Simulation summary

Q: What does r²SCAN+U+rVV10 give for iron(III) tantalate (FeTaO4) (space group P2/c, #13)?
A: The unit cell volume (12 atoms) is 132.2 Å³.